Computed values

| crystal | symmetry | system | functional | result |
|---|---|---|---|---|
| Ba8Pt5 | Amm2 | - | r2SCAN+rVV10 | elastic shear modulus 14 GPa; tensile modulus 36 GPa |
| Mn2CoPt9 | P4/mmm | - | r2SCAN + SOC | spin magnetization μ₀M 0.82 T |
| calcite-type AlBO3 | - | T = 300 K | r2SCAN | third-order force as a percentage of the second-order force for classical thermal displacements 11; 4ph percentage of the scattering rate of heat-carrying modes 3; percentage contribution of tunneling to thermal conductivity 1 |
| GaSe | C2/m | sheet, 2 layers | PET-OMAD-S+D3(BJ) (machine-learned potential) | cleavage energy 0.49 J m-2 |
| Ta3VGa4 | Cm | - | r2SCAN | average distance from Ta to its 11 nearest neighbors 2.877 Å; average distance from V to its 11 nearest neighbors 2.817 Å |
| AlGa2N4Y | Pmm2 | - | r2SCAN | computed VBM–CBM gap 2.01 eV |
| AsLaSeSr | R3m | phosphorus atom occupying a selenium lattice site (P_Se), on 1 of 7 sublattice sites | PBEsol | energy of substitution 2.36 eV |
| Au3CoIn4 | P-3m1 | - | PBEsol+DMFT | largest paramagnetic-state d-shell local moment at long times 0.351 μB; max. instantaneous d moment 1.437 μB; quasiparticle mass enhancement 1.295 |